{"compound": "Hf4BN3", "space_group": "Pm-3m", "method": "r2SCAN", "density [g/cm³]": 13.17, "energy above competing phases [meV/atom]": 0, "cohesive energy [eV/atom]": 7.47, "states at Fermi level [per eV per atom]": 0.26}
{"compound": "Zr2PdAuGa2", "space_group": "P-3m1", "system": "P-3m1 order with 38% unlike pairs", "method": "r2SCAN", "density of states within about 0.4 eV of the Fermi level [states/eV per atom]": 0.583}
{"compound": "Ni₃N(101̄1) on a Se(101̄0) substrate", "method": "r²SCAN+rVV10", "shortest distance across [Å]": 2.24, "interface dipole [eV]": -0.69}
{"compound": "Y3As2S", "space_group": "Immm", "method": "r2SCAN", "plasma frequency [eV]": 4.25, "rms Fermi velocity [×10⁵ m/s]": 8.17, "resistivity times mean free path [×10⁻¹⁶ Ω m²]": 22.6, "lowest plasma frequency [eV]": 3.96, "highest plasma frequency [eV]": 4.45, "resistivity times mean free path along best axis [×10⁻¹⁶ Ω m²]": 20.9}
{"compound": "TlCuO₂", "space_group": "No. 194", "method": "mTASK", "density of states within about 0.4 eV of the Fermi level [states/eV per atom]": 0.769}
{"compound": "Pd₂Pt₃Zn₂", "space_group": "No. 12", "method": "r2SCAN", "quadrupole coupling size (Zn) [MHz]": 7.25, "highest NQR line (Zn) [MHz]": 2.10}
{"compound": "CsRbLi2Te2", "space_group": "P4mm", "method": "HSE06", "volume [Å³ per atom]": 34.1}
{"compound": "CrNiRuGa", "space_group": "F-43m", "method": "r2SCAN", "unscreened plasma energy of free electrons [eV]": 2.54, "lowest plasmon [eV]": 15.96, "sunlight absorbed by an opaque piece [%]": 44, "daylight through a 10 nm film [%]": 15, "mean interband ε2 from 800 to 2500 nm": 32}
{"compound": "C7H12Cl6N6O6", "space_group": "C2", "method": "r²SCAN+rVV10", "electrons per atom (filled shells, C 2p)": 1.9, "band centre from the valence band top (filled shells, C 2p) [eV]": -6.31, "electrons per atom (filled shells, H 1s)": 0.5, "band centre from the valence band top (filled shells, H 1s) [eV]": -7.39, "electrons per atom (filled shells, O 2p)": 4.8, "band centre from the valence band top (filled shells, O 2p) [eV]": -3.00}
{"compound": "(101̄)-oriented double perovskite calcium orthotellurate surface", "method": "r2SCAN", "surface energy [J/m²]": 1.41}
{"compound": "(110)-oriented PrFeGe₃ surface", "space_group": "No. 107", "system": "PrFeGe-terminated, with 2 Ge beneath", "method": "r2SCAN", "work function [eV]": 3.61}
{"compound": "Rb₂Al₂Sb₂O₇", "space_group": "No. 164", "method": "r2SCAN", "rms displacement along one axis at 0 K (Rb) [Å]": 0.050, "rms displacement along one axis at 0 K (Al) [Å]": 0.046, "rms displacement along one axis at 0 K (Sb) [Å]": 0.038, "rms displacement along one axis at 0 K (O) [Å]": 0.064}